Simulation summary

CaBe(CO3)2 [No. 81]
functional: HSE
theoretical minimum direct band gap: 7.22 eV
crystal density: 2.00 g/cm^3

LiAlSnSe4 [I-4]
functional: HSE
theoretical minimum direct band gap: 2.53 eV
theoretical band gap including spin-orbit coupling: 2.44 eV

double perovskite Cs2NaBiF6
functional: HSEsol
theoretical minimum direct band gap: 6.59 eV
theoretical band gap including spin-orbit coupling: 5.15 eV
crystal density: 5.37 g/cm^3
energy above the lowest-energy combination of other phases: -12 meV/atom

CsH3P2O6 [No. 2]
functional: HSE
theoretical minimum direct band gap: 7.35 eV

La2NiRhO6 (lanthanum nickel rhodium oxide) [No. 14]
functional: HSE
theoretical minimum direct band gap: 1.69 eV
crystal density: 7.29 g/cm^3

Bi2CuO2Br3 [No. 111]
functional: HSE
theoretical minimum direct band gap: 1.84 eV
theoretical band gap including spin-orbit coupling: 1.12 eV

PdP8 [C2/m]
functional: HSE
theoretical minimum direct band gap: 1.10 eV

MgGa2Te4 [I-4]
functional: HSE
theoretical minimum direct band gap: 2.43 eV

Bi2MgSe4 (bismuth magnesium selenide) [No. 119]
functional: HSE
theoretical minimum direct band gap: 0.84 eV

La2CI2 [No. 166]
functional: HSE
theoretical minimum direct band gap: 0.97 eV

Na2MgH4 (sodium magnesium hydride) [No. 139]
functional: HSE
theoretical minimum direct band gap: 5.09 eV

Cs2MnZnAs2 [Pccm]
functional: r2SCAN+rVV10
theoretical minimum direct band gap: 0.79 eV

Ca6Ge2Se3S5 [Cm]
functional: HSE
theoretical minimum direct band gap: 1.54 eV
crystal density: 3.36 g/cm^3
energy above the lowest-energy combination of other phases: 33 meV/atom

half-Heusler HfRhAs
functional: r²SCAN
theoretical minimum direct band gap: 0.70 eV

AlI3 [P21/c]
functional: r2SCAN+rVV10
theoretical minimum direct band gap: 3.46 eV

PtSiS [No. 4]
functional: r2SCANh
theoretical minimum direct band gap: 1.76 eV
crystal density: 8.59 g/cm^3